[DFT-r2SCAN] Na4MnSn3S8 (space group R-3m, no. 166): energy above hull = 50 meV/atom, cohesive energy = 3.49 eV/atom, states at Fermi level = 0.28 per eV per atom, unenhanced Sommerfeld coefficient = 10.6 mJ/(mol K²), density = 3.75 g/cm³, formation energy with spin-orbit coupling = -0.922 eV/atom
[DFT-r2SCAN] Sc5Co4Au (space group P4/mmm, no. 123): energy above hull = 4 meV/atom, cohesive energy = 4.66 eV/atom, states at Fermi level = 0.35 per eV per atom, unenhanced Sommerfeld coefficient = 8.3 mJ/(mol K²), density = 6.69 g/cm³
[DFT-r2SCAN] Sc5Te2 (space group Cmcm, no. 63): energy above hull = 47 meV/atom, cohesive energy = 4.27 eV/atom, states at Fermi level = 0.77 per eV per atom, unenhanced Sommerfeld coefficient = 12.74 mJ/(mol K²), density = 4.94 g/cm³, formation energy with spin-orbit coupling = -0.743 eV/atom
[DFT-r2SCAN] Ba2In4GaGe3 (space group P-4m2, no. 115): energy above hull = 67 meV/atom, cohesive energy = 3.22 eV/atom, states at Fermi level = 0.26 per eV per atom, unenhanced Sommerfeld coefficient = 6.1 mJ/(mol K²), density = 6.27 g/cm³